Calculated properties

Within PBEsol, LiLaMo$_2$O$_8$ in I-4 is found to have a volume of the conventional unit cell of 314.4 Å³ and a number of atoms in the cell of 24. Within r²SCANh, Y$_8$In$_7$SbO$_{24}$ in P-1 is found to have a volume of the conventional unit cell of 521.2 Å³ and a number of formula units Z of 1. Within r²SCAN, Mn$_5$Ge in Cmmm is found to have a volume of the conventional unit cell (Z = 2) of 177.0 Å³. Li$_2$CaAl in Fm-3m was studied in r²SCAN, where its volume of the conventional unit cell (Z = 4) equals 335.8 Å³. ordered CuGa$_{0.5}$Al$_{0.5}$OSe in C2 was studied in r²SCAN, where its volume of the conventional unit cell equals 256.9 Å³ and its number of atoms in the cell equals 16. Sn3C2Ge in Imm2 was studied in optB88-vdW, where its volume of the conventional unit cell equals 250.8 Å³ and its number of formula units Z equals 2. Within r²SCAN, CdHg4Se5 in I-4 is found to have a volume of the conventional unit cell of 590.6 Å³, a number of atoms in the cell of 20 and a volume per atom of 29.53 Å³. K$_3$OI in Pm-3m was studied in r²SCAN, where its volume of the conventional unit cell (5 atoms) equals 148.6 Å³ and its volume per atom equals 29.71 Å³. CaCr2Bi2 in P21/m was studied in r²SCAN, where its volume of the conventional unit cell equals 957.2 Å³ and its number of formula units Z equals 8. Within r²SCAN, GaSi2P in R3m is found to have a volume of the conventional unit cell (hexagonal axes, 12 atoms) of 244.0 Å³. BaIrGeO6 in P312 was studied in rev-vdW-DF2 (remark: not the ground state; doubtful), where its volume of the conventional unit cell equals 133.0 Å³ and its number of formula units Z equals 1. BaTiSe$_3$ (barium titanium selenide) in P6$_3$/mmc was studied in rMS-RPBEl, where its volume of the conventional unit cell equals 270.6 Å³ and its number of atoms in the cell equals 10. Within r²SCAN+U, ZnMnF$_4$ in P2$_1$/c is found to have a volume of the conventional unit cell (Z = 2) of 148.0 Å³. Within optB86b-vdW, ZrI (zirconium monoiodide) in R-3m is found to have a volume of the conventional unit cell (hexagonal axes, Z = 6) of 346.6 Å³. Within r²SCAN, Y$_2$CuPt in Fm-3m is found to have a volume of the conventional unit cell of 334.6 Å³, a number of atoms in the cell of 16 and a volume per atom of 20.91 Å³. Within r²SCANh, Zn8Ta7O24(PO4) in Pm is found to have a volume of the conventional unit cell of 577.7 Å³ and a number of atoms in the cell of 44.